Calculated properties

| Compound | Symmetry | Case | Theory | Result |
|---|---|---|---|---|
| SrTc2O8 | R-3 | at a temperature of 300 K | r2SCAN | constant-volume volumetric heat capacity ρc_v 1.89 MJ/(m³ K) |
| NaV(SO4)2 | C2/m | at a temperature of 300 K | r2SCAN+U | constant-volume volumetric heat capacity ρc_v 2.20 MJ/(m³ K) |
| NZP-type CaHf4(PO4)6 | - | at a temperature of 300 K | r2SCAN | constant-volume volumetric heat capacity ρc_v 1.89 MJ/(m³ K) |
| alpha-CdSO4 | - | at a temperature of 300 K | r2SCAN | constant-volume volumetric heat capacity ρc_v 2.27 MJ/(m³ K) |
| KAlP4O12 | C2/m | at a temperature of 300 K | r2SCAN | constant-volume volumetric heat capacity ρc_v 1.82 MJ/(m³ K) |
| kieserite-type CoSO4·H2O | - | at a temperature of 300 K | r2SCAN+U | constant-volume volumetric heat capacity ρc_v 2.40 MJ/(m³ K) |
| Sr2(CN2)F2 | P-3m1 | at 300 K | r2SCAN | constant-volume volumetric heat capacity ρc_v 1.94 MJ/(m³ K) |
| Ta3Sb(PO4)6 | R3 | at a temperature of 300 K | r2SCAN | constant-volume volumetric heat capacity ρc_v 1.87 MJ/(m³ K) |
| beta-Cu2V2O7 | - | at a temperature of 300 K | r2SCAN | constant-volume volumetric heat capacity ρc_v 2.31 MJ/(m³ K) |
| BaSrMgWO6 | F-43m | at a temperature of 300 K | r2SCAN | constant-volume volumetric heat capacity ρc_v 2.55 MJ/(m³ K); 3rd-order/2nd-order force ratio in percent for thermal displacements with classical statistics 14 |